When Ba2Mg4SbAsBi2 (space group Cm, #8) is calculated with PET-OMat-S (machine-learned potential), the unit-cell volume (20 atoms) is 653.9 Å³ and the volume per atom is 32.69 Å³.
We ran MACE-MPA-0 (machine-learned potential) on SrCaHf2O6 (space group I-42m) and found that its unit-cell volume (20 atoms) is 270.8 Å³.
When PtIrGeSi (space group Pmn21, #31) is calculated with PET-OMAD-S (machine-learned potential), the unit-cell volume (8 atoms) is 120.5 Å³.
We ran PET-OMAD-S (machine-learned potential) on Nb3MoAs6 (space group Cm) and found that its unit-cell volume is 362.2 Å³ and its number of formula units Z is 2.
When antiperovskite Sr3PbO is calculated with GGA-PBEsol, the unit-cell volume is 134.6 Å³ and the number of formula units Z is 1.
When MgCdZnO3 (magnesium cadmium zinc oxide) (space group P3m1, #156) is calculated with LDA, the unit-cell volume (6 atoms) is 62.82 Å³ and the volume per atom is 10.47 Å³.
We ran r²SCAN on Sr2PdZnN (strontium palladium zinc nitride) (space group P4/mmm, #123) and found that its unit-cell volume (5 atoms) is 107.5 Å³.
We ran r²SCAN on MgRuSb (magnesium ruthenium antimonide) (space group F-43m, #216) and found that its unit-cell volume is 238.0 Å³ and its number of formula units Z is 4.
We ran r2SCAN+D4 on CdGaBiSe (cadmium gallium bismuth selenide) (space group P63mc, #186) and found that its unit-cell volume is 240.2 Å³ and its number of atoms in the cell is 8.
When LiF (space group Fm-3m) is calculated with GGA-PBEsol, the unit-cell volume is 64.14 Å³ and the number of atoms in the cell is 8.
We ran r²SCAN on Hg2Pt3S8 (space group R-3m) and found that its unit-cell volume (hexagonal axes, Z = 3) is 825.6 Å³ and its volume per atom is 21.17 Å³.
When Hf3InP (hafnium indium phosphide) (space group Cmcm, #63) is calculated with MACE-MPA-0 (machine-learned potential), the unit-cell volume is 413.7 Å³, the number of atoms in the cell is 20 and the volume per atom is 20.68 Å³.